Simulation summary

1. Ag2MgGeTe4 in I-42m, hole-type charge carriers: r2SCAN with spin–orbit coupling (remark: The undoped crystal's own electrons and holes change the coefficient by 10 μV/K or more up to 10¹⁸ per cm³ at 300 K, up to 10¹⁹ at 600 K and up to 10²⁰ at 900 K, and the second set's often at heavier doping and lower temperature too. Those values, of which some even have their sign reversed, hang on the gap, and on giving electrons and holes the same relaxation time. r2SCAN usually makes a gap too narrow. HSE06 gives these bands a gap of 0.60 eV) maximum power factor per unit relaxation time (PF/τ) for Seebeck magnitudes ≥ 100 μV/K at room temperature 5.1 ×10¹⁰ W/(m K² s), maximum power factor per unit relaxation time (PF/τ) for Seebeck magnitudes ≥ 100 μV/K at 600 K 20 ×10¹⁰ W/(m K² s)
2. PbFe2(AsO4)2(OH)2 in C2/m: r2SCAN+U magnetization M 0.0 Bohr magnetons per atom